Simulation summary

According to r2SCAN, SnNi<sub>4</sub>U in #216 has an average Bader volume of U of 18.6 Å3, an average Bader volume of Ni of 12.4 Å3 and an average Bader volume of Sn of 18.0 Å3.